When the interface of GaSb with Hg0.5Cd0.5Se, (110) orientation, at the in-plane lattice constant of GaSb is calculated with HSE06 + SOC, the valence band offset ΔEv (positive if lower in Hg0.5Cd0.5Se) is 1.00 eV, the calculated bandgap of GaSb is 0.593 eV and the calculated bandgap of Hg0.5Cd0.5Se is 0.515 eV.

We ran a dielectric-dependent hybrid + SOC on the interface of La0.5Bi0.5AlO3 with K0.5Ag0.5Ta0.25Nb0.75O3, (001) orientation, at the in-plane lattice constant of LaAl0.75Lu0.25O3 and found that its valence band offset ΔEv (positive if lower in K0.5Ag0.5Ta0.25Nb0.75O3) is -0.308 eV, its calculated bandgap of La0.5Bi0.5AlO3 is 4.585 eV and its calculated bandgap of K0.5Ag0.5Ta0.25Nb0.75O3 is 2.659 eV.

We ran HSE06 + SOC on the interface of Ge with Cd0.125Mg0.875S, (110) orientation, at the in-plane lattice constant of Ge and found that its valence band offset ΔEv (positive if lower in Cd0.125Mg0.875S) is 2.99 eV, its calculated bandgap of Ge is 0.716 eV and its calculated bandgap of Cd0.125Mg0.875S is 4.06 eV.

We ran HSE06 + SOC on the interface of Zn0.3125Mg0.6875S with Ge, (110) orientation, at the in-plane lattice constant of GaAs and found that its valence band offset ΔEv (positive if lower in Ge) is -2.817 eV, its calculated bandgap of Zn0.3125Mg0.6875S is 3.848 eV and its calculated bandgap of Ge is 0.711 eV.

When the interface of InP with Hg0.25Cd0.75S0.375Se0.625, (110) orientation, at the in-plane lattice constant of InP is calculated with HSE06 + SOC, the valence band offset ΔEv (positive if lower in Hg0.25Cd0.75S0.375Se0.625) is 0.239 eV, the calculated bandgap of InP is 1.38 eV and the calculated bandgap of Hg0.25Cd0.75S0.375Se0.625 is 1.10 eV.

We ran a dielectric-dependent hybrid + SOC on PbZrO3/KNbO3 on Ba0.5Pb0.5SnO3(001) and found that its valence band offset ΔEv (positive if lower in KNbO3) is 0.531 eV, its calculated bandgap of PbZrO3 is 3.570 eV and its calculated bandgap of KNbO3 is 2.692 eV.

When the interface of AlAs with Si0.0625Ge0.9375, (110) orientation, at the in-plane lattice constant of GaAs is calculated with HSE06 + SOC, the valence band offset ΔEv (positive if lower in Si0.0625Ge0.9375) is -1.213 eV, the calculated bandgap of AlAs is 1.969 eV and the calculated bandgap of Si0.0625Ge0.9375 is 0.736 eV.

When the interface of Al0.625Ga0.375N with AlN, (10−10) orientation, at the in-plane lattice constant of In0.0625Al0.9375N is calculated with HSE06 + SOC (remark: this method failed a lab check: barrier for holes), the valence band offset ΔEv (positive if lower in AlN) is 0.363 eV.

We ran a dielectric-dependent hybrid + SOC on the interface of LaAl0.5Lu0.5O3 with PbHf0.75Ti0.25O3, (001) orientation, at the in-plane lattice constant of LaAl0.5Lu0.5O3 and found that its valence band offset ΔEv (positive if lower in PbHf0.75Ti0.25O3) is -0.668 eV, its calculated bandgap of LaAl0.5Lu0.5O3 is 6.499 eV and its calculated bandgap of PbHf0.75Ti0.25O3 is 2.974 eV.

When the interface of β-AlGaO3 with β-In0.25Ga1.75O3, (001) orientation, at the in-plane lattice constant of β-Ga2O3 is calculated with a dielectric-dependent hybrid + SOC (remark: this method failed a lab check: barrier for holes), the valence band offset ΔEv (positive if lower in β-In0.25Ga1.75O3) is -0.116 eV.

When In0.4375Al0.4375Ga0.125P/GaAs on GaAs(001) is calculated with HSE06 + SOC, the valence band offset ΔEv (positive if lower in GaAs) is -0.721 eV, the calculated bandgap of In0.4375Al0.4375Ga0.125P is 2.164 eV and the calculated bandgap of GaAs is 1.304 eV.

When the interface of β-AlGaO3 with β-Al0.5Ga1.5O3, (001) orientation, at the in-plane lattice constant of β-Al0.5Ga1.5O3 is calculated with a dielectric-dependent hybrid + SOC (remark: this method failed a lab check: barrier for holes), the valence band offset ΔEv (positive if lower in β-Al0.5Ga1.5O3) is -0.131 eV.

We ran HSE06 + SOC on the interface of In0.0625Ga0.9375N with Al0.125Ga0.875N, (10−10) orientation, at the in-plane lattice constant of GaN (remark: this method failed a lab check: barrier for holes) and found that its valence band offset ΔEv (positive if lower in Al0.125Ga0.875N) is 0.146 eV.

We ran a dielectric-dependent hybrid + SOC on the interface of AgNbO3 with NaTa0.25Sb0.75O3, (001) orientation, at the in-plane lattice constant of LSAT and found that its valence band offset ΔEv (positive if lower in NaTa0.25Sb0.75O3) is 1.74 eV, its calculated bandgap of AgNbO3 is 2.04 eV and its calculated bandgap of NaTa0.25Sb0.75O3 is 4.61 eV.

We ran HSE06 + SOC on the interface of Al0.625Ga0.375N with Al0.5Ga0.5N, (10−10) orientation, at the in-plane lattice constant of GaN (remark: this method failed a lab check: barrier for holes) and found that its valence band offset ΔEv (positive if lower in Al0.5Ga0.5N) is -0.170 eV.

We ran HSE06 + SOC on the interface of CdTe with InAs0.125Sb0.875, (110) orientation, at the in-plane lattice constant of InSb (remark: a layer has next to no gap) and found that its valence band offset ΔEv (positive if lower in InAs0.125Sb0.875) is -0.695 eV, its calculated bandgap of CdTe is 1.27 eV and its calculated bandgap of InAs0.125Sb0.875 is -0.127 eV.